First-principles data

r2SCAN gives IrNbTa14 (space group Cmmm, orthorhombic) a V/N of 17.7 Å3/atom. r2SCAN+rVV10 gives C14H15NO (space group P-1, triclinic) an average QTAIM atomic volume of C of 10.3 Å3, an average QTAIM atomic volume of H of 6.0 Å3, an average QTAIM atomic volume of O of 15.4 Å3 and an average QTAIM atomic volume of N of 12.0 Å3. HSE06 predicts that La6WO12 (space group R-3) has a calculated VBM–CBM gap of 4.56 eV. r2SCAN gives Al4GaN5 (space group Immm, orthorhombic) (-1.5% [010] uniaxial strain) a total energy per atom referenced to zero strain of 2.222 meV/atom and an applied uniaxial stress (σ > 0 for tension) of -5.565 GPa. r2SCAN+U predicts that Ag2F7FeMg weberite has an energy above hull (E_hull) of 2 meV/atom and a theoretical density of 4.92 g/cc. r2SCAN gives Ca7Mg2N6 (space group C2/m) a pressure derivative of the band gap of 37.5 meV/GPa, a calculated volume deformation potential of the band gap aV of -2.99 eV, a calculated direct band gap deformation potential ∂Eg,dir/∂ln V of -2.68 eV and a bulk modulus B of 79.7 GPa. r2SCAN+rVV10 with HSE06 band edges gives the CdSe(110) [F-43m]/AlAs(100) [F-43m] interface a valence band discontinuity ΔEv (positive if higher in CdSe) of -0.364 eV and a conduction band discontinuity ΔEc (positive if higher in CdSe) of -0.953 eV. r2SCAN gives Ba4Ir2O9 (space group P321) an incompressibility of 87 GPa. r2SCAN predicts that SnZr3 (space group Pm-3m, cubic) has an interband imaginary permittivity ε″ at 3 eV of 14 and an interband imaginary permittivity ε″ at 5 eV of 10. HSE06 predicts that AlO6Sc3 (space group R-3, rhombohedral) has a calculated VBM–CBM gap of 6.29 eV. r2SCAN+rVV10 predicts that R-3m Bi4Se3(0001) on Fm-3m Ni(111) has a work of separation W_sep of 1.42 J m-2, a smallest cross-interface atomic separation of 2.73 angstrom and an interfacial contact potential of -0.59 eV. mBEEF predicts that AuRhTa (space group I4mm, tetragonal) (remark: doubtful: it includes the strain energy of another functional's geometry) has a formation energy per atom of -0.42 eV/atom.